Calculated properties

We ran perturbation theory (r2SCAN) on Ga₄SnSb₂Te (space group #121) and found that its electronic permittivity, as AMSET was given it is 15.6.

We ran perturbation theory (r2SCAN+U) on CuTeCl₅ (space group #85) (temperature: 300, bands: hse06, carriers: electrons, doping: 19) and found that its electronic permittivity, as AMSET was given it is 5.0.

We ran perturbation theory (r2SCAN) on LaCuTeSe (space group #14) and found that its electronic permittivity, as AMSET was given it is 11.2.

We ran perturbation theory (r2SCAN) on ZrSnTe₃ (space group #62) and found that its electronic permittivity, as AMSET was given it is 14.2.

When BaSn₅S₆ (space group #4) (temperature: 600, bands: hse06, carriers: holes, doping: 19) is calculated with perturbation theory (r2SCAN), the electronic permittivity, as AMSET was given it is 10.5.

When arsenic tritelluride (space group #34) (temperature: 300, bands: hse06, carriers: holes, doping: 19) is calculated with perturbation theory (r2SCAN), the electronic permittivity, as AMSET was given it is 15.6.

We ran perturbation theory (r2SCAN) on HgCd2SeS2 (space group Cmc21) and found that its electronic permittivity, as AMSET was given it is 6.8.

When Al₂SiSe (space group #122) is calculated with perturbation theory (r2SCAN), the electronic permittivity, as AMSET was given it is 8.9.

We ran perturbation theory (r2SCAN) on Mg₂Cd₃TeS₄ (space group #119) and found that its electronic permittivity, as AMSET was given it is 5.2.

When Sc₂GeTe₄ (space group #12) (temperature: 300, bands: hse06, carriers: holes, doping: 19) is calculated with perturbation theory (r2SCAN), the electronic permittivity, as AMSET was given it is 13.9.

When Ba₂(CN₂)F₂ (space group #64) (temperature: 900, bands: hse06, carriers: holes, doping: 19) is calculated with perturbation theory (r2SCAN), the electronic permittivity, as AMSET was given it is 3.0.

When BaSiAs₂ (space group #122) (temperature: 600, bands: hse06, carriers: holes, doping: 19) is calculated with perturbation theory (r2SCAN), the electronic permittivity, as AMSET was given it is 10.0.

When Ge₃Te₂Se (space group #156) (temperature: 900, bands: hse06, carriers: electrons, doping: 19) is calculated with perturbation theory (r2SCAN), the electronic permittivity, as AMSET was given it is 32.9.